Calculations on β-trisilicon tetranitride (P6_3/m, No. 176) with PBE+D3(BJ) yield a volume of the conventional unit cell (14 atoms) of 147.6 Å³. With MACE-MPA-0 (machine-learned potential), we obtain for Co3NiAl4 (Im-3m, No. 229) a unit cell volume (16 atoms) of 187.0 Å³. Calculations on Th2In5Te2 (I4/mmm) with r2SCAN+rVV10 yield a cell volume V (18 atoms) of 514.4 Å³ and a volume per atom of 28.58 Å³. With PBEsol, we obtain for TiSiO4 (titanium orthosilicate) (F-43m, No. 216) a cell volume V of 498.5 Å³ and a number of atoms in the cell of 24. With r2SCAN, we obtain for MgMoIr2 (P4/mmm) a cell volume V of 59.51 Å³ and a number of atoms in the cell of 4. With r2SCAN+rVV10, we obtain for LaNiSnN (P4/nmm, No. 129) a unit cell volume of 143.7 Å³ and a number of formula units Z of 2. Calculations on MgAg2HfTe4 (I-42m, No. 121) with PBEsol yield a cell volume of 517.5 Å³, a number of atoms in the cell of 16 and a volume per atom of 32.34 Å³. Calculations on KFeTe2 (C2/m, No. 12) with r2SCAN yield a cell volume of 562.1 Å³ and a number of formula units Z of 4.